HfTe4 (P4/mcc); vdW-DF-cx; calculated band gap 0.00 eV
Pb2CdSnSe2S2 (P2/m), 2 + 2 superlattice; DFT (PBEsol); volume 24.9 Å³/atom